Co3 Li4 O7 (P-1)
functional: r2SCAN+U
avg. Bader vol. (Li): 2.8 Å3
avg. Bader vol. (Co): 6.9 Å3
avg. Bader vol. (O): 11.4 Å3

C18H12Br2O2 (P21)
functional: r2SCAN+rVV10
avg. Bader vol. (C): 9.8 Å3
avg. Bader vol. (H): 6.7 Å3
avg. Bader vol. (O): 13.3 Å3
avg. Bader vol. (Br): 34.7 Å3

Fe1 S1 Se1 (P2$_1$3)
functional: r2SCAN meta-GGA
avg. Bader vol. (Fe): 9.8 Å3
avg. Bader vol. (Se): 17.6 Å3
avg. Bader vol. (S): 16.3 Å3

Al4 La1 Ru1 Si2 (P4/mmm)
functional: r2SCAN meta-GGA
avg. Bader vol. (La): 21.8 Å3
avg. Bader vol. (Ru): 37.5 Å3
avg. Bader vol. (Al): 8.3 Å3
avg. Bader vol. (Si): 26.7 Å3

BaTeS2 (Imm2)
functional: r2SCAN+rVV10
avg. Bader vol. (Ba): 26.8 Å3
avg. Bader vol. (Te): 34.3 Å3
avg. Bader vol. (S): 30.3 Å3

Sc1 Si1 W1 (Pnma)
functional: r2SCAN meta-GGA
avg. Bader vol. (Sc): 10.8 Å3
avg. Bader vol. (W): 20.1 Å3
avg. Bader vol. (Si): 19.6 Å3

WC-type RuB
functional: r2SCAN meta-GGA
avg. Bader vol. (Ru): 13.1 Å3
avg. Bader vol. (B): 7.0 Å3

Ni1 Pd1 Y2 (P2$_1$/m)
functional: r2SCAN meta-GGA
avg. Bader vol. (Y): 16.5 Å3
avg. Bader vol. (Ni): 23.7 Å3
avg. Bader vol. (Pd): 28.1 Å3